Calculated properties

Crystal, Space group, Theory, Result
LiAgIn2, Fm-3m, PBEsol, unit-cell volume 307.8 Å³; number of formula units Z 4
Y2MgTe4, Fd-3m, r2SCAN, unit-cell volume 1973 Å³; number of formula units Z 8; volume per atom 35.24 Å³
Zr2GeSiO8, Cmmm, rigid-ion Morse (force field), unit-cell volume 258.8 Å³; number of formula units Z 2
YZn2Ga2, I4/mmm, PBEsol, unit-cell volume (10 atoms) 175.8 Å³
K2ZrAs2O6, R-3m, r2SCAN, "unit-cell volume (hexagonal axes, 33 atoms) 519.4 Å³"
AlGaNP, Pm, PET-OMat-S (machine-learned potential), unit-cell volume (Z = 6) 376.9 Å³
Bi3Se2S2, C2/m, r2SCAN, unit-cell volume 422.0 Å³; number of formula units Z 2
Y2ScSi2, Pnma, r2SCAN, unit-cell volume (Z = 4) 481.0 Å³